First-principles data

- monoclinic Tl3Bi2InS6 in C2/m: r2SCAN+rVV10 E above hull 7 meV/atom, E_coh 3.34 eV per atom, volumetric mass density 7.18 g/cm³, ΔHf (incl. SOC) -0.473 eV per atom
- orthorhombic SrYAl3O7 in Cmm2: DFT-r2SCAN E above hull 18 meV/atom, E_coh 6.48 eV per atom, volumetric mass density 3.96 g/cm³